DFT results

At the r2SCAN+D3(BJ)-ATM level, CsRb₂ScP₂O₈ in P-3m1 shows an electron effective mass of 1.36 m_e. According to TASK, Li₂CdSnTeSe₃ in Cm (remark: doubtful) has an electron effective mass of 0.27 m_e. According to DFT (r2SCAN), ordered Si₀.₂Ge₀.₈ in R-3m (under 3 GPa) has an electron effective mass of 0.28 m_e. At the r2SCAN+rVV10 level, Cs2LaCeS4 in P-3m1 shows an electron effective mass of 0.77 m_e. At the r2SCAN+D3(BJ) level, TiSOCl₆ in P-1 (under 2 GPa) shows an electron effective mass of 2.22 m_e. According to TASK, Hg₃Zn₄Te₇ in I-4m2 has an electron effective mass of 0.08 m_e. At the r2SCAN+U level, Fr2TlMo3F12 in R-3m shows an electron effective mass of 1.40 m_e. At the r2SCAN+rVV10 level, Ag₃Bi₃TiSe₈ in R-3m shows an electron effective mass of 1.70 m_e. At the mBJ level, LaYBiSc3O9 in Cm (remark: doubtful) shows an electron effective mass of 2.44 m_e. At the DFT (r2SCAN) level, Rb₂YAcO₄ in P2/m shows an electron effective mass of 0.58 m_e. At the r2SCAN+U level, MnCr2O4 in Pnma shows an electron effective mass of 2.60 m_e. According to DFT (r2SCAN), ordered SrMgSi₀.₅Ge₀.₅ in Pmc2₁ (remark: doubtful: the gap is so narrow that the bands may be inverted) has an electron effective mass of 0.31 m_e. At the DFT (PBEsol) level, SrPbHf2S4O2 in Imm2 (remark: doubtful) shows an electron effective mass of 0.34 m_e. At the r2SCAN+U level, Mn(AsF6)2 in I-42d shows an electron effective mass of 0.93 m_e. At the DFT (r2SCAN) level, post-perovskite magnesium metagermanate in Cmcm shows an electron effective mass of 0.32 m_e. According to DFT (r2SCAN), Ta₂RuPtSn₂ in I-42d has an electron effective mass of 0.33 m_e. According to r2SCAN+U, LiVO₂ in C2/m has an electron effective mass of 3.10 m_e. According to r2SCAN+D3(BJ), Hf₂Sn₃S₆Se₄ in P3m1 (under 3 GPa) has an electron effective mass of 0.51 m_e. At the HSEsol level, ordered BiOBr₀.₅I₀.₅ in P4mm shows an electron effective mass of 0.34 m_e. At the r2SCAN+rVV10 level, Rb3SrCu2Cl9 in P-3m1 shows an electron effective mass of 2.50 m_e. According to MS0, Pb2GaNbO6 in Fm-3m has an electron effective mass of 0.27 m_e. At the DFT (r2SCAN) level, BaCaGe in Pnma shows an electron effective mass of 0.36 m_e. At the hybrid DFT (HSE06) level, Pb₃STe₂ in Immm (biaxially strained by +3% in the (010) plane, cell otherwise fixed) (remark: doubtful) shows an electron effective mass of 0.17 m_e. According to DFT (r2SCAN), Cs₂KTlF₆ in Fm-3m has an electron effective mass of 0.88 m_e. According to r2SCAN+rVV10, MgSiAsP in I212121 has an electron effective mass of 0.36 m_e. According to r2SCAN+U, Na₂CoF₄ in Pbam has an electron effective mass of 39.00 m_e. According to r2SCAN+D3(BJ)-ATM, Sr₂La₂O₅ in Cmce has an electron effective mass of 1.31 m_e. At the DFT (PBEsol) level, ordered RbInAs₀.₇₅P₀.₂₅ in P1 (in the K₄In₄As₃P lattice) (remark: doubtful) shows an electron effective mass of 0.33 m_e. At the DFT (r2SCAN) level, zinc aluminum sulfide in I-42m shows an electron effective mass of 0.47 m_e. According to DFT (PBEsol), Na₃GaI₄ in I4/mmm has an electron effective mass of 0.28 m_e. At the r2SCAN+D4 level, In3GaAlAs5 in R3m shows an electron effective mass of 0.04 m_e. According to DFT (r2SCAN), MgPb₂Se₃ in P-3m1 (ε_biax = -1.2% in the (0001) plane) has an electron effective mass of 0.25 m_e.